DFT results

Sr2Cu3Si2 (C2/m, monoclinic) by r2SCAN meta-GGA => interband contribution to ε_2 at 0.5 eV 40, interband contribution to ε_2 at 0.75 eV 24, interband contribution to ε_2 at 1 eV 21, interband contribution to ε_2 at 1.25 eV 20, interband contribution to ε_2 at 1.5 eV 19, interband contribution to ε_2 at 2 eV 13